Simulation summary

At the r²SCAN + spin-orbit coupling level, Ag$_2$CaSiTe$_4$ [I$\bar{4}$2m] shows a undoped Seebeck coefficient (900 K) of 234 μV/K.